DFT results

DFT-PBEsol predicts that Rb₂IrClBr₅ (I4mm, tetragonal) has a unit cell volume of 535.5 Å³, a number of atoms in the cell of 18 and a volume per atom of 29.75 Å³.
rev-vdW-DF2 predicts that SnGe₃Se₃Te (Pm, monoclinic) has a volume of the unit cell of 206.5 Å³ and a number of formula units Z of 1.